- tetragonal ZnScY (P4/nmm): r²SCAN E_hull 40 meV atom⁻¹, crystal binding energy relative to isolated atoms 3.45 eV/atom, D(E_F) 0.50 per eV per atom, γ_bare 3.54 mJ/(mol K²), ρ 4.61 g/cm³